{"compound": "Sc₃Rh₄Sb", "space_group": "R3̄m, rhombohedral", "method": "DFT (r2SCAN)", "plasma frequency ωp [eV]": 3.01, "√⟨v_F²⟩ [×10⁵ m/s]": 2.96, "resistivity–mean free path product (ρλ) [×10⁻¹⁶ Ω m²]": 19.0, "minimum plasma frequency [eV]": 2.98, "maximum Drude plasma frequency [eV]": 3.07, "product of bulk resistivity and mean free path (ρ0λ) along the optimal axis [×10⁻¹⁶ Ω m²]": 17.1}
{"compound": "SrLa₂S₂F₄", "space_group": "I4/mmm, tetragonal", "system": "Y_Sr, in the growth environment that most promotes this defect", "method": "r²SCAN with HSE06 band edges", "remark": "further charges may be stable", "formation energy in the +1 charge state with the Fermi level at the valence band maximum [eV]": -2.39, "formation energy in the 0 charge state with the Fermi level at the valence band maximum [eV]": 0.31}
{"compound": "V13O16", "space_group": "I-42m", "method": "r²SCAN+U", "highest magnetic moment on any atom [μB]": 1.99, "net magnetization [T]": 0.09, "magnitude of the spin polarization at the Fermi level [%]": 4, "energy advantage of parallel spin alignment over the best alternative arrangement [meV per magnetic atom]": -155}
{"compound": "Ir₂Pd₃", "space_group": "R3̄m, rhombohedral", "method": "DFT (r2SCAN)", "Fermi-level DOS projected onto Ir 5d orbitals (per eV per Ir atom)": 1.17, "Fermi-level DOS projected onto Pd 4d orbitals (per eV per Pd atom)": 1.19}
{"compound": "SrAg₂GeS₄", "space_group": "I222, orthorhombic", "method": "DFT (r2SCAN)", "bulk modulus [GPa]": 48}
{"compound": "In2Ga6P7As", "space_group": "R3m", "system": "B substituting for Ga (site 6 of 6), 1 in 18", "method": "r²SCAN+SOC", "remark": "doubtful: it includes the strain energy of another functional's geometry", "substitution energy [eV]": 1.66}
{"compound": "MgB₇", "space_group": "Imma, orthorhombic", "method": "DFT (r2SCAN)", "frequency of the strongest Raman-active phonon [cm⁻¹]": 503, "integrated intensity of the strongest Raman line as a percentage of the total": 42, "Raman scattering efficiency S of the strongest mode [×10⁻⁹ per cm per sr]": 4600, "sum of the scattering efficiencies of all Raman lines [×10⁻⁹ per cm per sr]": 11000, "average electronic dielectric constant": 8.61}
{"compound": "Li₂W₂O₇", "space_group": "P1̄, triclinic", "system": "mobile holes (h⁺)", "method": "HSE06 with spin–orbit coupling", "remark": "The holes are so heavy that they may hop rather than move in bands, which the calculation assumes", "Seebeck coefficient (1e+18 cm⁻³ doping, 600 K) [μV K⁻¹]": 802, "Seebeck coefficient (1e+19 cm⁻³ doping, 600 K) [μV K⁻¹]": 604, "Seebeck coefficient (1e+20 cm⁻³ doping, 600 K) [μV K⁻¹]": 405, "Seebeck coefficient (1e+21 cm⁻³ doping, 600 K) [μV K⁻¹]": 207}
{"compound": "La₆IrSn₂", "space_group": "P6̄2m, hexagonal", "method": "DFT (r2SCAN)", "5d-projected electron count per La site in the occupied bands": 2.2, "centre of gravity of the occupied La 5d states with respect to the Fermi energy [eV]": -1.53, "4f-projected electron count per La site in the occupied bands": 0.1, "centre of gravity of the occupied La 4f states with respect to the Fermi energy [eV]": -1.27, "5d-projected electron count per Ir site in the occupied bands": 8.0, "centre of gravity of the occupied Ir 5d states with respect to the Fermi energy [eV]": -2.62}
{"compound": "SrCuZn6", "space_group": "P4/mmm", "method": "DFT (r2SCAN)", "E_f [eV atom⁻¹]": -0.12}
{"compound": "Zr₃S₂Se₄", "space_group": "P3m1, trigonal", "method": "r²SCAN+rVV10", "lowest Γ-point phonon frequency excluding acoustic modes (imaginary reported as negative) [cm⁻¹]": 21.76}
{"compound": "double perovskite La₂ZnTiO₆", "system": "F_O, Wyckoff 4e, fractional coordinates (0.34, 0.22, 0.04), defect formation energy minimized over allowed chemical potentials", "method": "r²SCAN with HSE06 band edges", "remark": "further charges may be stable", "energy of defect formation with the Fermi level at the gap centre [eV]": 0.07}
{"compound": "U₂Fe₂Ga", "space_group": "P4/mbm, tetragonal", "method": "PET-OMat-S (machine-learned potential)", "modulus of rigidity (Hill average) [GPa]": 45.03, "Hill Young's modulus EH [GPa]": 122.3, "elastic constant C11 [GPa]": 177.4, "elastic constant C12 [GPa]": 133.7, "elastic constant C13 [GPa]": 115.1, "elastic constant C33 [GPa]": 204.8}
{"compound": "Ta₃PtN", "space_group": "Cmcm, orthorhombic", "method": "DFT (r2SCAN)", "main component Vzz of the EFG tensor at N [×10²¹ V/m²]": -0.59, "ηQ(N)": 0.28, "N quadrupolar coupling constant CQ (absolute value) [MHz]": 0.293, "highest NQR transition frequency for N [MHz]": 0.241}
{"compound": "SiAs", "space_group": "Cmc2₁, orthorhombic", "method": "r²SCAN+rVV10", "exfoliation energy [meV/Å²]": 16.6, "energy cost per atom of exfoliating a layer [meV atom⁻¹]": 54, "monolayer E_vac − E_VBM [eV]": 5.72, "monolayer EA [eV]": 3.70}
{"compound": "gold (111) in contact with calcium titanate (001) (orthorhombic perovskite structure)", "method": "r²SCAN+rVV10 with HSE06 band edges", "n-SBH [eV]": 0.961}